Computed values

compound  symmetry  theory  result
Ca2Mg4Pd3Pt  Amm2, no. 38  PBEsol  unit cell volume 408.1 Å³; number of atoms in the cell 20
WNbRe2Te8  Imm2, no. 44  rev-vdW-DF2  conventional cell volume 614.2 Å³; number of formula units Z 2; volume per atom 25.59 Å³
CaZnAsI  R-3m, no. 166  PET-OMat-S+D3(BJ) (machine-learned potential)  volume of the conventional unit cell (hexagonal axes) 643.0 Å³; number of atoms in the cell 24
γ-germanium nitride  Fd-3m, no. 227  PBEsol, at 300 K with vibrations, on the crystal relaxed again in that  unit cell volume 563.4 Å³; number of atoms in the cell 56; volume per atom 10.06 Å³
MoNi2Al  P4/mmm, no. 123  PBEsol  unit cell volume (Z = 1) 48.69 Å³; volume per atom 12.17 Å³
Ca2Cu3As  R-3m  r²SCAN  conventional cell volume (hexagonal axes) 320.7 Å³; number of atoms in the cell 18; volume per atom 17.82 Å³
AlBAs2  C2/m, no. 12  rev-vdW-DF2  volume of the conventional unit cell 565.5 Å³; number of atoms in the cell 32
GdYPd6In  P3m1, no. 156  PBEsol  cell volume (9 atoms) 165.8 Å³; volume per atom 18.42 Å³